DFT results

Calculations on trigonal Mo₂VSe₂Te₄ (P3m1) ((0001) in-plane biaxial strain of +1%) with vdW-DF2 yield a volume per atom of 28.4 Å³ per atom.

With r2SCAN, we obtain for monoclinic Cs₃Cr₂O₈H (C2/c) a volume per atom of 19.1 Å³ per atom.

Calculations on cubic Ru₂GaSb (Fm-3m) with r2SCAN yield a calculated bandgap energy of 0.00 eV.

Calculations on orthorhombic chromium niobate (CrNbO₄) (Pbcn) with r2SCAN+U yield a fully spin-polarised energy range at the top of the valence band of 1.23 eV and an energy of the other spin channel's band edge above the conduction band minimum of 0.20 eV.

Calculations on electrons in BaAu2SiS4 (I222) with r2SCAN+SOC yield a thermopower S with 1e+18 carriers/cm³ at 600 K of -448 μV K⁻¹, a thermopower S with 1e+19 carriers/cm³ at 600 K of -255 μV K⁻¹ and a thermopower S with 1e+20 carriers/cm³ at 600 K of -96 μV K⁻¹.

Calculations on electrons in NH6PO4 (I-42d) with r2SCAN+SOC yield a thermopower S with 1e+18 carriers/cm³ at 300 K of -409 μV K⁻¹, a thermopower S with 1e+19 carriers/cm³ at 300 K of -217 μV K⁻¹ and a thermopower S with 1e+20 carriers/cm³ at 300 K of -71 μV K⁻¹.

With r2SCAN+rVV10, we obtain for monoclinic Ca₅SnTe₆ (C2/m) a distance between the nearest calcium and tellurium atoms of 3.17 angstrom and a distance between the nearest tin and tellurium atoms of 3.18 angstrom.

With PET-OMat-S (machine-learned potential), we obtain for NbCoNi4 (F-43m) an E_form of -0.12 eV atom⁻¹.

Calculations on monoclinic Cs₃LaY₂S₆ (Cm) with PET-OMat-S (machine-learned potential) yield a volume per atom of 30.7 Å³ per atom.

Calculations on hexagonal CuTaS₂ (P6₃mc) with r2SCAN yield a Ta quadrupolar coupling magnitude of 488 MHz and a highest Ta NQR frequency of 105 MHz.

With r2SCAN, we obtain for NbNiAs (Pnma) a total magnetic moment per atom of 0.00 μB/atom.

With r2SCAN, we obtain for tetragonal NbRh₄Al₅ (P4/mmm) a Nb 4d electron count per atom (filled states) of 4.4, a barycentre of the filled part of the Nb 4d band referenced to the Fermi energy of -2.27 eV, a Rh 4d electron count per atom (filled states) of 8.5, a barycentre of the filled part of the Rh 4d band referenced to the Fermi energy of -3.53 eV, an Al 3p electron count per atom (filled states) of 2.0 and a barycentre of the filled part of the Al 3p band referenced to the Fermi energy of -4.50 eV.